{"compound": "Ti7C3N4", "space_group": "I4mm", "method": "LAK", "unit cell volume (28 atoms) [Å³]": 280.8}
{"compound": "Al4ZnMgO8", "space_group": "F-43m", "method": "rigid-ion Morse (force field)", "unit cell volume [Å³]": 523.9, "number of atoms in the cell": 56}
{"compound": "rutile TiO2", "space_group": "P42/mnm", "method": "r²SCAN", "unit cell volume [Å³]": 62.65, "number of atoms in the cell": 6, "volume per atom [Å³]": 10.44}
{"compound": "Rh3LaB2", "space_group": "P6/mmm", "method": "r²SCAN", "unit cell volume [Å³]": 81.91, "number of formula units Z": 1}